First-principles data

| compound | space group | theory | cell volume V [Å³] | number of formula units Z |
|---|---|---|---|---|
| SrLaBi | I4/mmm | PET-OMat-S (machine-learned potential) | 445.6 | 4 |